Computed values

At the HSE06+BSE level, SO3 in P21/c (+1% uniaxial strain along [001]) shows an exciton binding energy (lowest direct state) of 2.239 eV, a first bright exciton energy EX of 5.826 eV and a BSE refractive index at 589 nm of 1.698.